Calculated properties

1. La6Sn2AsTe3 in C2/m, 119Sn Mössbauer spectrum: r²SCAN+rVV10 tin isomer shift referenced to SnO2 or CaSnO3 1.99 mm/s, QS(Sn) -0.13 mm/s, EFG Vzz (Sn) 1.54 ×10²¹ V/m², asymmetry parameter η of the Sn EFG tensor 0.09
2. SnHg3O2F6 in #164, Sn-119 Mossbauer data: r²SCAN+rVV10 tin isomer shift referenced to SnO2 or CaSnO3 -0.25 mm/s, QS(Sn) -0.05 mm/s, EFG Vzz (Sn) 0.57 ×10²¹ V/m², asymmetry parameter η of the Sn EFG tensor 0.00
3. Sn2Pd4MgCa in #166, Sn-119 Mossbauer data: r2SCAN tin isomer shift referenced to SnO2 or CaSnO3 1.59 mm/s, QS(Sn) -0.61 mm/s, EFG Vzz (Sn) 7.34 ×10²¹ V/m², asymmetry parameter η of the Sn EFG tensor 0.00
4. SnKRbS3 in #2, Sn-119 Mossbauer data: r²SCAN+rVV10 tin isomer shift referenced to SnO2 or CaSnO3 1.29 mm/s, QS(Sn) 1.34 mm/s, EFG Vzz (Sn) 14.0 ×10²¹ V/m², asymmetry parameter η of the Sn EFG tensor 1
5. SnZnLa2Se5 in #36, Sn-119 Mossbauer data: r²SCAN+rVV10 tin isomer shift referenced to SnO2 or CaSnO3 3.92 mm/s, QS(Sn) 0.14 mm/s, EFG Vzz (Sn) -1.74 ×10²¹ V/m², asymmetry parameter η of the Sn EFG tensor 0.02
6. SnIn2AuBa in #44, Sn-119 Mossbauer data: r2SCAN tin isomer shift referenced to SnO2 or CaSnO3 2.20 mm/s, QS(Sn) 1.03 mm/s, EFG Vzz (Sn) -11.5 ×10²¹ V/m², asymmetry parameter η of the Sn EFG tensor 0.72
7. Sn2Co2La2C in #12, Sn-119 Mossbauer data: r2SCAN tin isomer shift referenced to SnO2 or CaSnO3 1.84 mm/s, QS(Sn) -1.37 mm/s, EFG Vzz (Sn) 15.2 ×10²¹ V/m², asymmetry parameter η of the Sn EFG tensor 0.74
8. Sn3Ti2Zr3 in #193, Sn-119 Mossbauer data: r2SCAN tin isomer shift referenced to SnO2 or CaSnO3 1.66 mm/s, QS(Sn) -0.97 mm/s, EFG Vzz (Sn) 11.6 ×10²¹ V/m², asymmetry parameter η of the Sn EFG tensor 0.25
9. SnAuCa4N2 in #38, Sn-119 Mossbauer data: r2SCAN tin isomer shift referenced to SnO2 or CaSnO3 2.11 mm/s, QS(Sn) -1.64 mm/s, EFG Vzz (Sn) 19.2 ×10²¹ V/m², asymmetry parameter η of the Sn EFG tensor 0.43
10. Sn2Pd6Te in #189, Sn-119 Mossbauer data: r2SCAN tin isomer shift referenced to SnO2 or CaSnO3 1.68 mm/s, QS(Sn) -1.48 mm/s, EFG Vzz (Sn) 17.9 ×10²¹ V/m², asymmetry parameter η of the Sn EFG tensor 0.00
11. SnPt2Tb in #194, Sn-119 Mossbauer data: r2SCAN tin isomer shift referenced to SnO2 or CaSnO3 1.50 mm/s, QS(Sn) -1.37 mm/s, EFG Vzz (Sn) 16.6 ×10²¹ V/m², asymmetry parameter η of the Sn EFG tensor 0.00
12. SnHf2Na2Te6 in #12, Sn-119 Mossbauer data: r²SCAN+rVV10 tin isomer shift referenced to SnO2 or CaSnO3 3.60 mm/s, QS(Sn) 0.34 mm/s, EFG Vzz (Sn) -4.03 ×10²¹ V/m², asymmetry parameter η of the Sn EFG tensor 0.33
13. SnY2S4 in #227, Sn-119 Mossbauer data: r²SCAN+rVV10 tin isomer shift referenced to SnO2 or CaSnO3 3.92 mm/s, QS(Sn) 0.00 mm/s
14. SnScCuS3 in #11, Sn-119 Mossbauer data: r2SCAN tin isomer shift referenced to SnO2 or CaSnO3 3.73 mm/s, QS(Sn) 0.46 mm/s, EFG Vzz (Sn) -4.87 ×10²¹ V/m², asymmetry parameter η of the Sn EFG tensor 0.91
15. SnRu5Sc2B2 in #127, Sn-119 Mossbauer data: r2SCAN tin isomer shift referenced to SnO2 or CaSnO3 1.34 mm/s, QS(Sn) -0.93 mm/s, EFG Vzz (Sn) 11.2 ×10²¹ V/m², asymmetry parameter η of the Sn EFG tensor 0.00
16. SnInNi2O6 in #146, Sn-119 Mossbauer data: r2SCAN tin isomer shift referenced to SnO2 or CaSnO3 0.30 mm/s, QS(Sn) -0.40 mm/s, EFG Vzz (Sn) 4.80 ×10²¹ V/m², asymmetry parameter η of the Sn EFG tensor 0.00
17. Sn2InMg2Sr in #164, Sn-119 Mossbauer data: r2SCAN tin isomer shift referenced to SnO2 or CaSnO3 2.12 mm/s, QS(Sn) 0.04 mm/s
18. Sn2In3RhSr3 in #189, Sn-119 Mossbauer data: r2SCAN tin isomer shift referenced to SnO2 or CaSnO3 2.07 mm/s, QS(Sn) 2.20 mm/s, EFG Vzz (Sn) -26.6 ×10²¹ V/m², asymmetry parameter η of the Sn EFG tensor 0.00
19. SnFe2RbBr8 in #1, Sn-119 Mossbauer data: r²SCAN+rVV10 tin isomer shift referenced to SnO2 or CaSnO3 3.93 mm/s, QS(Sn) 0.70 mm/s, EFG Vzz (Sn) -8.02 ×10²¹ V/m², asymmetry parameter η of the Sn EFG tensor 0.58
20. Y4SnSe2 in Cmcm, 119Sn Mössbauer spectrum: r²SCAN+rVV10 tin isomer shift referenced to SnO2 or CaSnO3 1.79 mm/s, QS(Sn) 1.14 mm/s, EFG Vzz (Sn) -12.6 ×10²¹ V/m², asymmetry parameter η of the Sn EFG tensor 0.77
21. SnCo in #194, Sn-119 Mossbauer data: r2SCAN tin isomer shift referenced to SnO2 or CaSnO3 1.85 mm/s, QS(Sn) -1.30 mm/s, EFG Vzz (Sn) 15.6 ×10²¹ V/m², asymmetry parameter η of the Sn EFG tensor 0.07
22. BiSnZr6 in #200, Sn-119 Mossbauer data: r2SCAN tin isomer shift referenced to SnO2 or CaSnO3 1.49 mm/s, QS(Sn) 0.00 mm/s
23. SnCaSb in #129, Sn-119 Mossbauer data: r²SCAN+rVV10 tin isomer shift referenced to SnO2 or CaSnO3 2.43 mm/s, QS(Sn) 1.13 mm/s, EFG Vzz (Sn) -13.6 ×10²¹ V/m², asymmetry parameter η of the Sn EFG tensor 0.00
24. SnAg2BaTe3S in #1, Sn-119 Mossbauer data: r²SCAN+rVV10 tin isomer shift referenced to SnO2 or CaSnO3 1.78 mm/s, QS(Sn) -0.22 mm/s, EFG Vzz (Sn) 2.60 ×10²¹ V/m², asymmetry parameter η of the Sn EFG tensor 0.11